Computed values

When PtP2(110) (Pa-3) deposited on WS2(0001) (P63/mmc) is calculated with r2SCAN+rVV10 with HSE06 band edges, the valence band discontinuity ΔEv (positive if higher in PtP2) is -0.29 eV and the conduction band discontinuity ΔEc (positive if higher in PtP2) is -0.03 eV.